Simulation summary

Within HSE06, a missing F atom in barium magnesium tetrafluoride (Cmc21, orthorhombic) (position 4a, x/a = 0, y/b = 0.48, z/c = 0.35) is found to have a transition level above valence band (+1/0) of 7.72 eV, a transition level below conduction band (+1/0) of 1.60 eV, a transition level above valence band (0/-1) of 7.84 eV and a transition level below conduction band (0/-1) of 1.48 eV.

Within Boltzmann equation in PET-MAD, on a structure that the potential relaxed and DFT didn't, CuLi2Sb (F-43m, cubic) (temperature: 300) is found to have a share of the lattice thermal conductivity that is tunnelling between modes at 300 K by the Boltzmann equation in a learned potential of 4.79 %, a share of the heat-carrying phonons' scattering that is by four-phonon collisions at 300 K by the Boltzmann equation in a learned potential of 27.0 %, a free path beyond which half of the heat is carried at 300 K by the Boltzmann equation in a learned potential of 14.9 nm, a lattice thermal conductivity along a at 300 K by the Boltzmann equation in a learned potential of 4.55 W/(m K), a lattice thermal conductivity along b at 300 K by the Boltzmann equation in a learned potential of 4.55 W/(m K) and a lattice thermal conductivity along c at 300 K by the Boltzmann equation in a learned potential of 4.55 W/(m K).

C10H13BrO2 (P21) was studied in r²SCAN with spin–orbit coupling, where its valence spin splitting equals 8 meV, its valence spin splitting coefficient α equals 0.05 eV Å and its conduction spin splitting equals 0.00 meV.

Within r2SCAN, a dilute As solute in Ni7Si16As (Fm-3m) (remark: with the As on Si) is found to have a heat of solution of the dopant of 0.81 eV, a heat of solution of the dopant at saturation of 0.96 eV, a change of volume by one atom of the dopant of 6.1 Å³ and a binding energy of the dopant with a vacancy of 0.26 eV.

Li4PbMnO6 (C2) was studied in r²SCAN+U, where its sizes of spin moments (with spin-orbit coupling, Mn) equals 2.66 μB.

Within r2SCAN, wurtzite MgS (P63mc) is found to have an electronic permittivity by r2SCAN of 3.76. Experiment gives MgS (rock salt, Fm-3m) an electronic permittivity of 5.1.

Within r2SCAN, a crystalline NbPt electrode on a-HfO2 (remark: a learned potential made the glass) is found to have a work function of the parted electrode of 4.484 eV and a unrelaxed work of separation of 3.556 J/m².

Within r²SCAN+rVV10, La3GaSe6 (Cmc21) is found to have an energy above hull of 20 meV/atom, a cohesive energy of 5.12 eV/atom and a density of 5.46 g/cm³.

A sheet of SnAsSe3 (two layers, parallel, Se over a deeper Se) was studied in BEEF-vdW, where its density of states within about 0.2 eV of the Fermi level equals 0.588 states/eV per atom and its binding energy of the two layers equals 0.210 J/m².

Within r²SCAN+U, Mn3Fe2SbP6O24 (P1, triclinic) is found to have a field gradient Vzz (Sb) of 4.46 ×10²¹ V/m², a field gradient's asymmetry (Sb) of 0.91, a quadrupole coupling size (Sb) of 58.5 MHz and a highest NQR line (Sb) of 15.7 MHz.

the tetragonal Zr3Te (101)/orthorhombic Fe3Al2Si4 (001) interface was studied in r²SCAN+rVV10, where its work of separation equals 3.42 J/m², its shortest distance across equals 2.45 Å and its contact potential equals -1.29 eV.

Pd4LaSi2 (P42/mnm, tetragonal) was studied in r2SCAN, where its unscreened plasma energy of free electrons equals 3.56 eV, its least unscreened plasma energy over polarisations equals 3.08 eV, its lowest plasmon equals 14.08 eV, its plasmonic quality −ε1/ε2 at 633 nm equals 0.22, its sunlight absorbed by an opaque piece equals 40 % and its daylight through a 10 nm film equals 29 %.